Simulation summary

- Cu2MgSiTe4 [P-42m, no. 111]: HSEsol net magnetic moment 0.00 μB per formula unit
- Pt2AgB [P-6m2]: DFT-r2SCAN net magnetic moment 0.00 μB per formula unit
- HfN6Re2W [C2221, no. 20]: DFT-r2SCAN net magnetic moment 0.00 μB per formula unit
- As3BLi6 [R-3c, no. 167]: r²SCAN+D4 net magnetic moment 0.00 μB per formula unit
- Ir2Si2U [I4/mmm, no. 139]: rVV10 net magnetic moment 0.00 μB per formula unit
- HgILuSe [Cmcm, no. 63]: r²SCAN+D4 net magnetic moment 0.00 μB per formula unit
- MgInAlSiO6 [R3]: DFT-r2SCAN net magnetic moment 0.00 μB per formula unit
- H3MnNO [P21/m, no. 11]: r²SCAN+rVV10 net magnetic moment 0.00 μB per formula unit